Simulation summary

## Ta2O5 glass, substitutional Pd on the Ta site
HSE06 hybrid DFT results
remark: this method failed its lab check; a learned potential made the glass
standard deviation over sites of the transition level above valence band (0/-1): 0.29 eV
standard deviation over sites of the transition level above valence band (-1/-2): 0.44 eV
standard deviation over sites of the transition level above valence band (-2/-3): 0.31 eV
standard deviation over sites of the transition level above valence band (-3/-4): 0.47 eV
standard deviation over sites of the transition level above valence band (0/-2): 0.17 eV
standard deviation over sites of the transition level above valence band (-1/-3): 0.35 eV

## AlN glass, interstitial C atom
HSE06 hybrid DFT results
remark: this method failed its lab check in oxides; a learned potential made the glass
standard deviation over sites of the transition level above valence band (0/-3): 0.35 eV

## amorphous HfO2, Mg on Hf's site
HSE06 hybrid DFT results
remark: this method failed its lab check; a learned potential made the glass
standard deviation over sites of the transition level above valence band (-1/-2): 0.15 eV

## amorphous LaAlO3, P on Al's site
HSE06 hybrid DFT results
remark: this method failed its lab check; a learned potential made the glass
standard deviation over sites of the transition level above valence band (0/-1): 0.42 eV
standard deviation over sites of the transition level above valence band (+2/0): 0.26 eV

## amorphous ZrO2, Pt on Zr's site
HSE06 hybrid DFT results
remark: this method failed its lab check; a learned potential made the glass
standard deviation over sites of the transition level above valence band (-2/-4): 0.31 eV

## SiO2 glass, substitutional Fe on the Si site
HSE06 hybrid DFT results
remark: this method failed its lab check; a learned potential made the glass; HSE06 spreads holes too much in silica
standard deviation over sites of the transition level above valence band (+1/0): 0.17 eV
standard deviation over sites of the transition level above valence band (0/-1): 0.19 eV
standard deviation over sites of the transition level above valence band (-1/-2): 0.21 eV

## amorphous InGaZnO4, Sr on In's site
HSE06 hybrid DFT results
remark: this method failed its lab check; a learned potential made the glass
standard deviation over sites of the transition level above valence band (0/-1): 0.27 eV

## SiN1.333 glass, interstitial H atom
HSE06 hybrid DFT results
remark: this method failed its lab check in oxides; a learned potential made the glass; the carrier often lies away from the defect
standard deviation over sites of the transition level above valence band (+1/0): 0.30 eV
standard deviation over sites of the transition level above valence band (0/-1): 0.78 eV

## Al2HfO5 glass, substitutional Ca on the Al site
HSE06 hybrid DFT results
remark: this method failed its lab check; a learned potential made the glass
standard deviation over sites of the transition level above valence band (0/-1): 0.12 eV

## Nb2O5 glass, interstitial Na atom
HSE06 hybrid DFT results
remark: this method failed its lab check; a learned potential made the glass; the carrier often lies away from the defect
standard deviation over sites of the transition level above valence band (+1/0): 0.09 eV

## amorphous Al2O3, Co on Al's site
HSE06 hybrid DFT results
remark: this method failed its lab check; a learned potential made the glass; often metastable
standard deviation over sites of the transition level above valence band (-1/-2): 0.22 eV

## amorphous Si4O5N2, N vacancy
HSE06 hybrid DFT results
remark: this method failed its lab check in oxides; a learned potential made the glass; HSE06 spreads holes too much in silica
standard deviation over sites of the transition level above valence band (+1/0): 0.46 eV
standard deviation over sites of the transition level above valence band (0/-1): 0.56 eV
standard deviation over sites of the transition level above valence band (+1/-1): 0.35 eV

## TiO2 glass, substitutional W on the Ti site
HSE06 hybrid DFT results
remark: this method failed its lab check; a learned potential made the glass; the carrier often lies away from the defect
standard deviation over sites of the transition level above valence band (0/-1): 0.17 eV
standard deviation over sites of the transition level above valence band (+1/-1): 0.09 eV

## WO3 glass, interstitial Ti atom
HSE06 hybrid DFT results
remark: this method failed its lab check; a learned potential made the glass
standard deviation over sites of the transition level above valence band (+4/+3): 0.34 eV

## Ga2O3 glass, substitutional Al on the Ga site
HSE06 hybrid DFT results
remark: this method failed its lab check; a learned potential made the glass; the carrier often lies away from the defect
standard deviation over sites of the transition level above valence band (+1/0): 0.18 eV

## amorphous La2Si2O7, Cu on Si's site
HSE06 hybrid DFT results
remark: this method failed its lab check; a learned potential made the glass
standard deviation over sites of the transition level above valence band (-1/-2): 0.34 eV
standard deviation over sites of the transition level above valence band (-2/-3): 0.26 eV